First-principles data

PaMn2Ga2 [I4/mmm] by DFT-r2SCAN → total magnetic moment 0.00 μB/formula unit
CuNiO2 [R-3m] by DFT-PBEsol → total magnetic moment 0.96 μB/formula unit
LiAgF4 [C2/m] by DFT-HSE06 → total magnetic moment 0.00 μB/formula unit
Sr3Ga2Se6 [C2/c] by r2SCAN+rVV10 → total magnetic moment 0.00 μB/formula unit
MgZnNi4O8 [I-4] by DFT-PBEsol (remark: another spin order may be lower) → total magnetic moment 3.98 μB/formula unit
LaNiRhGa2 [P4/nmm] by DFT-r2SCAN → total magnetic moment 0.00 μB/formula unit
olivine-type Mg2SnS4 by DFT-HSE06 → total magnetic moment 0.00 μB/formula unit
Ba2CaReO6 [Fm-3m] by DFT-r2SCAN → total magnetic moment 1.0 μB/formula unit